Computed values

Task: estimate the r²SCAN+rVV10 result for La2O2Te(103) with a Pt(110) overlayer (remark: this method failed a lab check: work of separation).
Answer: work of separation 2.01 J/m²

Task: estimate the r²SCAN+rVV10 result for Y2Si2O7(110) with a NiS(11-20) overlayer (remark: this method failed a lab check: work of separation).
Answer: work of separation 0.66 J/m²

Task: estimate the r²SCAN+rVV10 result for MoSi2(001) with a TaSe3(001) overlayer.
Answer: work of separation 0.971 J/m², shortest distance across 2.33 Å and contact potential 0.968 eV

Task: estimate the r²SCAN+rVV10 result for Ge(100) with a BiOF(001) overlayer.
Answer: work of separation 0.328 J/m², shortest distance across 2.02 Å and interface dipole -0.623 eV

Q: What does r²SCAN+rVV10 give for Bi2O2Se(103) with a GaAs(110) overlayer?
A: The work of separation is 0.783 J/m², the shortest distance across is 1.84 Å and the interface dipole is 0.724 eV.

Task: estimate the r²SCAN+rVV10 result for Fe(110) on TaN-terminated ε-TaN-structured TaN(11−21).
Answer: work of separation 3.51 J/m², work of adhesion (at most twice the metal's surface energy) 3.51 J/m², contact angle 76.3 degrees and spacing 1.99 Å

Task: estimate the r²SCAN+rVV10 result for Re(0001) on Mo2B(101).
Answer: work of separation 5.13 J/m², work of adhesion (at most twice the metal's surface energy) 5.13 J/m², contact angle 53 degrees and spacing 1.82 Å

Q: What does r²SCAN+rVV10 give for CuSbS2(001) with a TiN(100) overlayer (remark: this method failed a lab check: work of separation)?
A: The work of separation is 1.01 J/m².